Task: estimate the r²SCAN result for beta-zirconium oxyphosphate.
Answer: number of electrons in occupied 4d states per Zr atom 1.7, band center ε_4d − E_VBM of occupied Zr states -3.42 eV, number of electrons in occupied 3p states per P atom 1.0, band center ε_3p − E_VBM of occupied P states -5.16 eV, number of electrons in occupied 2p states per O atom 5.0 and band center ε_2p − E_VBM of occupied O states -2.69 eV

Task: estimate the r²SCAN result for La₂Pd₃GaSi₄ (P-4m2, tetragonal).
Answer: number of electrons in occupied 4s states per Ga atom 1.0, Ga 4s-band center vs. EF (occupied states) -7.30 eV, number of electrons in occupied 4p states per Ga atom 2.1, Ga 4p-band center vs. EF (occupied states) -4.27 eV, number of electrons in occupied 3p states per Si atom 2.8 and Si 3p-band center vs. EF (occupied states) -3.40 eV

Q: What does r²SCAN give for LaPdPtIn2 (P4/nmm)?
A: The number of electrons in occupied 5d states per La atom is 1.9, the La 5d-band center vs. EF (occupied states) is -2.29 eV, the number of electrons in occupied 4f states per La atom is 0.2, the La 4f-band center vs. EF (occupied states) is -1.62 eV, the number of electrons in occupied 4d states per Pd atom is 9.3 and the Pd 4d-band center vs. EF (occupied states) is -3.01 eV.

Q: What does r²SCAN give for RbNa(SH)₂ (I4/m, tetragonal)?
A: The number of electrons in occupied 4p states per Rb atom is 6.0, the band center ε_4p − E_VBM of occupied Rb states is -9.87 eV, the number of electrons in occupied 1s states per H atom is 0.7, the band center ε_1s − E_VBM of occupied H states is -6.28 eV, the number of electrons in occupied 3p states per S atom is 5.0 and the band center ε_3p − E_VBM of occupied S states is -1.24 eV.

Task: estimate the r²SCAN+rVV10 result for Tm₅Bi₃ (Pnma, orthorhombic).
Answer: number of electrons in occupied 5d states per Tm atom 2.2, Tm 5d-band center vs. EF (occupied states) -2.01 eV, number of electrons in occupied 6s states per Bi atom 1.5, Bi 6s-band center vs. EF (occupied states) -11.64 eV, number of electrons in occupied 6p states per Bi atom 3.7 and Bi 6p-band center vs. EF (occupied states) -3.27 eV

Task: estimate the r²SCAN result for Y₂AsP (P4/mmm, tetragonal).
Answer: number of electrons in occupied 4d states per Y atom 1.9, number of electrons in occupied 4s states per As atom 1.5, As 4s-band center vs. EF (occupied states) -10.38 eV, number of electrons in occupied 4p states per As atom 4.0, As 4p-band center vs. EF (occupied states) -2.27 eV and number of electrons in occupied 3p states per P atom 4.0

Task: estimate the r²SCAN result for RbLiZrS₃ (P2₁/m, monoclinic).
Answer: number of electrons in occupied 4p states per Rb atom 6.0, band center ε_4p − E_VBM of occupied Rb states -10.16 eV, number of electrons in occupied 4d states per Zr atom 2.5, number of electrons in occupied 3p states per S atom 4.9 and band center ε_3p − E_VBM of occupied S states -1.69 eV

Task: estimate the r²SCAN+rVV10 result for IrTe₂S₆ (C2/m, monoclinic).
Answer: number of electrons in occupied 5d states per Ir atom 7.5, Ir 5d-band center vs. EF (occupied states) -3.13 eV, number of electrons in occupied 5s states per Te atom 1.9, Te 5s-band center vs. EF (occupied states) -11.95 eV, number of electrons in occupied 5p states per Te atom 3.1 and number of electrons in occupied 3p states per S atom 4.4